{"formula": "α-SnS", "sg": "Pnma", "xc": "rVV10", "unit cell volume (8 atoms) [Å³]": 207.1}
{"formula": "ordered LaCsSe0.5S0.5Te", "sg": "Pm", "xc": "PET-OMAD-S (machine-learned potential)", "conventional cell volume [Å³]": 296.6, "number of atoms in the cell": 8, "volume per atom [Å³]": 37.08}
{"formula": "HfSiS4", "sg": "I41/amd", "xc": "BEEF-vdW", "cell volume V [Å³]": 506.9, "number of atoms in the cell": 24}
{"formula": "AlAu2", "sg": "P21/m", "xc": "PET-OMAD-S (machine-learned potential)", "unit cell volume [Å³]": 99.98, "number of formula units Z": 2, "volume per atom [Å³]": 16.66}